[r2SCAN+rVV10] La2ThO in P4/nmm, No. 129: magnetic moment = 0.17 μB/atom